{"formula": "Cs2BaGe4", "sg": "#121", "xc": "DFT (r2SCAN)", "enthalpy of formation [eV per atom]": -0.21}
{"formula": "CaBi2", "sg": "Cmcm", "xc": "DFT (r2SCAN)", "enthalpy of formation [eV per atom]": -0.62}
{"formula": "ScP5", "sg": "#11", "xc": "DFT (r2SCAN)", "enthalpy of formation [eV per atom]": -0.53}
{"formula": "YCoNi2", "sg": "#166", "xc": "DFT (r2SCAN)", "enthalpy of formation [eV per atom]": -0.23}